Calculated properties

tetragonal Li2SrSiTe4 (space group I-42m); r2SCAN+rVV10 shifted to the HSE06 gap; calculated onset above band gap: 1.36 eV; onset of direct absorption at 10 per μm: 3.27 eV; direct absorption at 589 nm: 0.27 per μm; efficiency of an ideal solar cell 0.5 μm thick by direct absorption: 7.3 %
orthorhombic SrRh2O4 (space group Pnma); r2SCAN shifted to the HSE06 gap; calculated onset above band gap: 0.40 eV; onset of direct absorption at 10 per μm: 3.19 eV; direct absorption at 589 nm: 0.00 per μm; efficiency of an ideal solar cell 0.5 μm thick by direct absorption: 7.3 %
PbSnTe2 (space group R-3m); r2SCAN+rVV10 shifted to the HSE06 gap; calculated onset above band gap: 0.23 eV; onset of direct absorption at 10 per μm: 1.19 eV; direct absorption at 589 nm: 140 per μm; efficiency of an ideal solar cell 0.5 μm thick by direct absorption: 19.0 %
rhombohedral VHTeSe (space group R3m); r2SCAN+rVV10 shifted to the HSE06 gap; calculated onset above band gap: 0.61 eV; onset of direct absorption at 10 per μm: 1.95 eV; direct absorption at 589 nm: 24 per μm; efficiency of an ideal solar cell 0.5 μm thick by direct absorption: 15.8 %
orthorhombic CsPbCl3 (space group Pnma); r2SCAN shifted to the HSE06 gap + SOC; calculated onset above band gap: 0.12 eV; onset of direct absorption at 10 per μm: 3.35 eV; direct absorption at 589 nm: 1.1 per μm; efficiency of an ideal solar cell 0.5 μm thick by direct absorption: 18.9 %
rhombohedral PbLa2Br2 (space group R-3m); r2SCAN+rVV10 shifted to the HSE06 gap; calculated onset above band gap: 0.33 eV; onset of direct absorption at 10 per μm: 0.89 eV; direct absorption at 589 nm: 21 per μm; efficiency of an ideal solar cell 0.5 μm thick by direct absorption: 11.5 %
orthorhombic Y3BiO6 (space group Cmc21); r2SCAN shifted to the HSE06 gap + SOC; calculated onset above band gap: 0.05 eV; onset of direct absorption at 10 per μm: 3.19 eV; direct absorption at 589 nm: 0.00 per μm; efficiency of an ideal solar cell 0.5 μm thick by direct absorption: 13.4 %
monoclinic Ba2MgAs2 (space group P21/c); r2SCAN+rVV10 shifted to the HSE06 gap; calculated onset above band gap: 0.07 eV; onset of direct absorption at 10 per μm: 2.33 eV; direct absorption at 589 nm: 1.5 per μm; efficiency of an ideal solar cell 0.5 μm thick by direct absorption: 20.0 %
monoclinic KYCuBr6 (space group C2); r2SCAN+rVV10 shifted to the HSE06 gap; calculated onset above band gap: 0.08 eV; onset of direct absorption at 10 per μm: 2.91 eV; direct absorption at 589 nm: 0.00 per μm; efficiency of an ideal solar cell 0.5 μm thick by direct absorption: 14.0 %
monoclinic RbLiCdO2 (space group C2/m); r2SCAN shifted to the HSE06 gap; calculated onset above band gap: 0.08 eV; onset of direct absorption at 10 per μm: 3.79 eV; direct absorption at 589 nm: 0.00 per μm; efficiency of an ideal solar cell 0.5 μm thick by direct absorption: 8.2 %
monoclinic Na6Ge2Se7 (space group C2/c); r2SCAN+rVV10 shifted to the HSE06 gap; calculated onset above band gap: 0.12 eV; onset of direct absorption at 10 per μm: 3.14 eV; direct absorption at 589 nm: 0.00 per μm; efficiency of an ideal solar cell 0.5 μm thick by direct absorption: 7.3 %
monoclinic V3SI3Br4 (space group Cm); r2SCAN+U+rVV10 shifted to the HSE06 gap; calculated onset above band gap: 0.07 eV; onset of direct absorption at 10 per μm: 1.61 eV; direct absorption at 589 nm: 11 per μm; efficiency of an ideal solar cell 0.5 μm thick by direct absorption: 30.1 %
rhombohedral Cs2Rb3CuSb2 (space group R-3m); r2SCAN+rVV10 shifted to the HSE06 gap; calculated onset above band gap: 0.46 eV; onset of direct absorption at 10 per μm: 2.27 eV; direct absorption at 589 nm: 3.0 per μm; efficiency of an ideal solar cell 0.5 μm thick by direct absorption: 16.7 %
orthorhombic CuPtGaO4 (space group Imma); r2SCAN shifted to the HSE06 gap; calculated onset above band gap: 0.37 eV; onset of direct absorption at 10 per μm: 1.97 eV; direct absorption at 589 nm: 18 per μm; efficiency of an ideal solar cell 0.5 μm thick by direct absorption: 20.5 %
monoclinic SrRh(PO4)2 (space group C2/m); r2SCAN shifted to the HSE06 gap; calculated onset above band gap: 0.00 eV; onset of direct absorption at 10 per μm: 2.19 eV; direct absorption at 589 nm: 4.8 per μm; efficiency of an ideal solar cell 0.5 μm thick by direct absorption: 28.9 %
tetragonal BaAg2Pa2S7 (space group I4/mmm); r2SCAN+rVV10 shifted to the HSE06 gap; calculated onset above band gap: 0.42 eV; onset of direct absorption at 10 per μm: 1.94 eV; direct absorption at 589 nm: 16 per μm; efficiency of an ideal solar cell 0.5 μm thick by direct absorption: 20.4 %